First-principles data

Ni1 O6 Sc2 Ti1 [R3]
functional: r2SCAN+U and HSE06
remark: signs depend on the cell's orientation
piezoelectric stress coefficient (e11): -0.06 C/m²
piezoelectric stress coefficient (e14): 0.16 C/m²
piezoelectric stress coefficient (e15): -0.35 C/m²
piezoelectric stress coefficient (e22): -0.01 C/m²
piezoelectric stress coefficient (e31): -0.56 C/m²
piezoelectric stress coefficient (e33): -1.56 C/m²